Calculated properties

According to Boltzmann equation in PET-MAD, on a structure that the potential relaxed and DFT didn't, SnAs2O6 (P-31m) (temperature: 300) has a mean lattice thermal conductivity at 300 K by the Boltzmann equation in a learned potential of 3.88 W/(m K), a lattice thermal conductivity in its best direction at 300 K by the Boltzmann equation in a learned potential of 5.17 W/(m K), a lattice thermal conductivity in its worst direction at 300 K by the Boltzmann equation in a learned potential of 1.31 W/(m K), a ratio of the best direction's lattice thermal conductivity to the worst's at 300 K by the Boltzmann equation in a learned potential of 3.94, a mean lattice thermal conductivity with one isotope of each element at 300 K by the Boltzmann equation in a learned potential of 3.89 W/(m K) and a mean width of the phonons, as a share of their frequency, at 300 K by the Boltzmann equation in a learned potential of 4.5 %.
According to Boltzmann equation in PET-OMat, on a structure that the potential relaxed and DFT didn't, rhombohedral Cu$_2$SmLi$_4$As$_3$ (#160) (temperature: 300) has a mean lattice thermal conductivity at 300 K by the Boltzmann equation in a learned potential of 2.43 W/(m K), a lattice thermal conductivity in its best direction at 300 K by the Boltzmann equation in a learned potential of 3.14 W/(m K), a lattice thermal conductivity in its worst direction at 300 K by the Boltzmann equation in a learned potential of 1.00 W/(m K), a ratio of the best direction's lattice thermal conductivity to the worst's at 300 K by the Boltzmann equation in a learned potential of 3.14, a mean lattice thermal conductivity with one isotope of each element at 300 K by the Boltzmann equation in a learned potential of 2.46 W/(m K) and a mean width of the phonons, as a share of their frequency, at 300 K by the Boltzmann equation in a learned potential of 3.0 %.